Formula, Space group, Functional, Result
PbOsNbLi, F-43m, SevenNet-l3i5+D3(BJ) (machine-learned potential), cell volume V (16 atoms) 265.1 Å³; volume per atom 16.57 Å³
CsCl-type AlTi, -, PBEsol, conventional cell volume (Z = 1) 31.42 Å³
hexagonal WC, P-6m2, MS2, conventional cell volume (Z = 1) 20.60 Å³
CuIn3As2Se2, P-4m2, PBEsol, cell volume V (Z = 1) 209.4 Å³; volume per atom 26.18 Å³
Pd2Ni2SiGe3, Pm, PBEsol, volume of the unit cell 113.6 Å³; number of formula units Z 1
Na4Si2S5, P-1, r2SCAN, unit cell volume 468.8 Å³; number of atoms in the cell 22
fcc Co, -, PBE, volume of the unit cell 43.93 Å³; number of atoms in the cell 4; volume per atom 10.98 Å³
Ga5CoTb, P4/mmm, r2SCAN, volume of the unit cell 118.5 Å³; number of formula units Z 1